Calculated properties

| formula | symmetry | functional | result |
|---|---|---|---|
| YHfCoAs2 | P63mc | r2SCAN | average Bader charge of Y 1.72 e; average Bader charge of Hf 1.67 e; average Bader charge of Co -0.54 e; average Bader charge of As -1.43 e |
| Ho3Ag3Ga8 | Immm | r2SCAN | average Bader charge of Ho 1.53 e; average Bader charge of Ag -0.44 e; average Bader charge of Ga -0.41 e |
| TlAgFeCl5 | C2/c | r²SCAN+U+rVV10 | average Bader charge of Tl 0.79 e; average Bader charge of Ag 0.63 e; average Bader charge of Fe 1.59 e; average Bader charge of Cl -0.60 e |
| Y4AsPTe2 | P2/m | r²SCAN+rVV10 | average Bader charge of Y 1.74 e; average Bader charge of As -2.00 e; average Bader charge of P -2.11 e; average Bader charge of Te -1.43 e |